DFT results

potassium silver iron fluoride (K2AgFeF6) (space group Fm-3m)
functional: r2SCAN+U
field gradient's asymmetry (F): 0.00

PtNi3Cu2Al4 intermetallic (space group P3m1), (11-20) slab, 8.0 Å film
functional: HISS
calculated band gap: 0.00 eV